First-principles data

Ba₂CaSrTaNbO₉ [P3m1] by r2SCAN+D3(BJ) -> cell volume V 227.1 Å³, number of formula units Z 1
Sc₃AlO [Pm-3m] by GGA-PBEsol -> cell volume V (Z = 1) 81.85 Å³
La₂SiN₂S₂ [Pmmn] by r2SCAN+rVV10 -> cell volume V (Z = 2) 259.0 Å³
Tl₂Te₂Br [I4/mmm] by r²SCAN -> cell volume V (10 atoms) 349.7 Å³, volume per atom 34.97 Å³
LiYCoH5 [P4/nmm] by r²SCAN -> cell volume V 152.6 Å³, number of atoms in the cell 16, volume per atom 9.540 Å³
Ti₂InB₂ [P6₃/mmc] by r²SCAN -> cell volume V (Z = 2) 129.0 Å³
Li₅CoCl₈ [Immm] by PBE+U -> cell volume V 551.3 Å³, number of formula units Z 2
C14H12N4O3 [P-1] by r2SCAN+rVV10 -> cell volume V 599.9 Å³, number of atoms in the cell 66
InGaSe2 [R3m] by PET-OMAD-S+D3(BJ) (machine-learned potential) -> cell volume V (hexagonal axes) 299.5 Å³, number of atoms in the cell 12
Cd6S2Se3Te [P31m] by Stillinger-Weber (force field) -> cell volume V (12 atoms) 331.6 Å³
Cs₂V₂O₅ [C2/m] by r²SCAN -> cell volume V 313.9 Å³, number of atoms in the cell 18, volume per atom 17.44 Å³
V12Mo2SiGe [Fm-3] by GGA-PBEsol -> cell volume V 853.4 Å³, number of atoms in the cell 64
LuNb3O6 [P-62m] by r²SCAN -> cell volume V (10 atoms) 125.6 Å³
Cd₃Hg₂STe₄ [Imm2] by r²SCAN -> cell volume V 663.0 Å³, number of formula units Z 2
InGa₃PAs₃ [P3m1] by PET-OMat-S (machine-learned potential) -> cell volume V 196.0 Å³, number of atoms in the cell 8, volume per atom 24.50 Å³
ZnCd3TeSe3 [R3m] by PBE0-1/3 -> cell volume V (hexagonal axes) 686.6 Å³, number of atoms in the cell 24
TiMo₂NbO₈ [Pmmm] by PET-OMat-S (machine-learned potential) (remark: doubtful: it relaxed to a cell whose proportions differ from the given one's by over 8%) -> cell volume V 142.5 Å³, number of formula units Z 1
FeGeAs₂ [I-42d] by GGA-PBE -> cell volume V 354.1 Å³, number of atoms in the cell 16, volume per atom 22.13 Å³
In₂GaAs₃ [P3m1] by GGA-PBEsol -> cell volume V 316.3 Å³, number of formula units Z 2
AgGeP₂ [I-42d] by HSE06 -> cell volume V 338.8 Å³, number of formula units Z 4
GaP [P6₃/mmc] by GFN1-xTB (tight binding) (remark: doubtful: it relaxed to a cell whose proportions differ from the given one's by over 8%) -> cell volume V (4 atoms) 123.0 Å³
NaInTe2 [I4/mcm] by r²SCAN -> cell volume V 509.3 Å³, number of atoms in the cell 16
Li₂BaMgP₂O₈ [P-3] by PBEsol+D3 -> cell volume V 152.9 Å³, number of formula units Z 1
HfV₂C₂ [R-3m] by HSE06 -> cell volume V (hexagonal axes) 170.8 Å³, number of atoms in the cell 15
Sr2ZnO3 [Immm] by r²SCAN -> cell volume V (Z = 2) 179.0 Å³, volume per atom 14.92 Å³
SrMoO₄ [I4₁/amd] by r2SCAN+rVV10 -> cell volume V (24 atoms) 398.4 Å³, volume per atom 16.60 Å³
CdHg₄SSe₄ [Imm2] by r²SCAN -> cell volume V 573.9 Å³, number of formula units Z 2
Al₃GaN₄ [Pm-3m] by SCAN -> cell volume V 67.89 Å³, number of atoms in the cell 8
InGa₂As₃ [C222] by GGA-PBEsol -> cell volume V (Z = 4) 587.0 Å³, volume per atom 24.46 Å³
Ni₂GeSi [P2₁] by r²SCAN -> cell volume V 95.66 Å³, number of formula units Z 2, volume per atom 11.96 Å³
Sc3InGa2Al4N10 [C2] by PET-MAD-S 1.6 (machine-learned potential) -> cell volume V 489.0 Å³, number of formula units Z 2
InNiSb [F-43m] by PET-OMat-S (machine-learned potential) -> cell volume V (12 atoms) 246.8 Å³